DFT results

- orthorhombic F5K2Sb (Cmcm): r²SCAN+rVV10 Sb-s weight at the VB edge 30 %